Calculated properties

1. NH4CsF2 (No. 62): DFT (r2SCAN) mean Bader atomic volume of cesium 36.3 Å3, mean Bader atomic volume of nitrogen 17.4 Å3, mean Bader atomic volume of hydrogen 2.3 Å3, mean Bader atomic volume of fluorine 17.8 Å3
2. HfGeO4 (I41/a), Al on Hf's site: r2SCAN with HSE06 band edges (+3/+2) thermodynamic transition level above the valence band edge 0.99 eV, (+3/+2) thermodynamic transition level below the conduction band edge 5.23 eV, (0/−1) thermodynamic transition level above the valence band edge 1.23 eV, (0/−1) thermodynamic transition level below the conduction band edge 4.98 eV
3. Rb2Se2 (No. 189), v_Rb defect, site 3g at 0.65 0 0.5, in the growth that favours it most: r2SCAN+rVV10 with HSE06 band edges (remark: further charges may be stable) E_f(q = 0, EF = E_VBM) 0.81 eV, E_f(q = -1, EF = E_VBM) 2.00 eV
4. SrCrO3 (strontium chromite) (No. 127): r2SCAN+U volume per atom 11.2 Å^3/atom
5. C9H5NO3 (No. 60): r2SCAN+rVV10 mean Bader atomic volume of carbon 9.2 Å3, mean Bader atomic volume of hydrogen 5.7 Å3, mean Bader atomic volume of oxygen 19.1 Å3, mean Bader atomic volume of nitrogen 11.0 Å3
6. cubic CdS (100) covered by cubic CaS (100), coincidence cell 2: r2SCAN+rVV10 with HSE06 band edges hole barrier from CaS into CdS -0.367 eV, electron barrier from CdS into CaS 0.919 eV
7. Mg2VN3 (No. 36): DD-r2SCANH difference between the lowest direct and fundamental band gaps (E_dir − Eg) in DD-r2SCANH 0.36 eV
8. Mg(VO)2(PO4)2 (No. 12): r2SCAN+U bulk modulus K 116 GPa
9. lanarkite (dilead oxide sulfate): DFT (r2SCAN) gravimetric heat capacity at constant volume (298 K) 0.280 J g⁻¹ K⁻¹
10. La2Cu2GeSi (P-6m2): DFT (r2SCAN) real part of the dielectric constant at a wavelength of 633 nm 2.8, imaginary part of the relative permittivity at 633 nm 14
11. Mg6Al2N (No. 225): DFT-PBEsol lowest optical-branch frequency at the BZ center (negative for an imaginary mode) 112.0 cm^-1
12. Sb6STe8 (No. 8), Te_Sb (q = 0) defect (site 2 of 4), 30-atom cell: r2SCAN+D3(BJ) calculated electronic gap between occupied and empty levels 0.000 eV
13. CsHgTe2 (Cccm): r2SCAN+rVV10 DOS at EF with SOC 0.29 per eV per atom
14. AgSeF5 (No. 9), positive charge carriers (holes): r2SCAN with spin–orbit coupling (remark: The holes are so heavy that they may hop rather than move in bands, which the calculation assumes) Seebeck coefficient α for a doping density of 1e+18/cm³ at 900 K 842 uV/K, Seebeck coefficient α for a doping density of 1e+19/cm³ at 900 K 644 uV/K, Seebeck coefficient α for a doping density of 1e+20/cm³ at 900 K 445 uV/K, Seebeck coefficient α for a doping density of 1e+21/cm³ at 900 K 244 uV/K
15. NbPdP2 (No. 62): DFT (r2SCAN) E_f -0.78 eV atom⁻¹
16. Sc2ZrN3 (No. 164): DFT (r2SCAN) magnitude of CQ(Zr) 3.24 MHz, highest NQR transition frequency for Zr 0.973 MHz
17. La4IrIn3 (No. 123): DFT (r2SCAN) C11 72.5 GPa, C12 35.6 GPa, C13 50.8 GPa, C33 80.8 GPa, C44 23.5 GPa, C66 27.7 GPa
18. cubic BaF2 (Fm-3m), Sc on Ba's site: r2SCAN with HSE06 band edges (remark: further charges may be stable) number of unpaired spins in charge state +1 0.00, number of unpaired spins in charge state 0 1, number of unpaired spins in charge state -1 0.00, number of unpaired spins in charge state -2 1
19. BiMnSnO6 (P42nm), (210) surface, ending in O over O, O (out of BiMnSnO2) and BiMnSn, from the bulk band edges: hybrid DFT (HSE06) surface EA 6.11 eV
20. Ni2AgSn (Cmcm): DFT (r2SCAN) E_f 0.02 eV atom⁻¹
21. ScGa3 (No. 166): DFT (r2SCAN) imaginary part of the interband dielectric function at 0.5 eV 80, imaginary part of the interband dielectric function at 0.75 eV 77, imaginary part of the interband dielectric function at 1 eV 64, imaginary part of the interband dielectric function at 1.25 eV 51, imaginary part of the interband dielectric function at 1.5 eV 40, imaginary part of the interband dielectric function at 2 eV 39
22. Pd8GeAs2 (No. 12): DFT (r2SCAN) C11 191 GPa, C12 129 GPa, C13 124 GPa, C22 220 GPa, C23 156 GPa, C33 207 GPa
23. CsCuC2 (No. 131): DFT-PBEsol lowest optical-branch frequency at the BZ center (negative for an imaginary mode) 28.48 cm^-1, orientationally averaged electronic relative permittivity εr,∞ 3.784, n_avg (long-wavelength limit, mean over directions) 1.945
24. ZrSn2S4Se2 (P3m1), at 4 GPa: DFT (LDA) calculated Eg (direct) 0.964 eV